## Cu15AuAl4 (P4/mmm)
r²SCAN results
ε2^inter(3 eV): 10
ε2^inter(5 eV): 6.3

## tetragonal SrCo₂Ga₂B (strontium cobalt gallium boride) (No. 123)
r²SCAN results
ε2^inter(0.5 eV): 37
ε2^inter(0.75 eV): 29
ε2^inter(1 eV): 33
ε2^inter(1.25 eV): 15
ε2^inter(1.5 eV): 11
ε2^inter(2 eV): 9.9

## monoclinic CuInTiSe₃ (copper indium titanium selenide) (No. 11)
r²SCAN results
ε2^inter(3 eV): 10
ε2^inter(5 eV): 9.0

## MgRhSi (P4/nmm)
r²SCAN results
ε2^inter(3 eV): 8.4
ε2^inter(5 eV): 7.5